- LaPt$_3$Be$_2$ [P6/mmm, No. 191]: r²SCAN unit-cell volume 93.84 Å³, number of atoms in the cell 6, volume per atom 15.64 Å³